{"formula": "copper metaborate", "sg": "No. 82", "xc": "r2SCAN+U", "volume of the unit cell (Z = 2) [Å³]": 114.9}
{"formula": "Ge4 Hf3 Y2", "sg": "No. 92", "xc": "r²SCAN", "volume of the unit cell [Å³]": 734.8, "number of atoms in the cell": 36}
{"formula": "CaFe2P2", "sg": "I4/mmm", "xc": "PBEsol", "volume of the unit cell [Å³]": 138.4, "number of formula units Z": 2}
{"formula": "Cr2 Se4 V1", "sg": "No. 10", "xc": "r²SCAN", "conventional cell volume [Å³]": 275.0, "number of formula units Z": 2, "volume per atom [Å³]": 19.64}